First-principles data

Ru(0001) in contact with MgF₂(100) was studied in r2SCAN+rVV10 with HSE06 band edges, where its electron Schottky barrier equals 3.23 eV.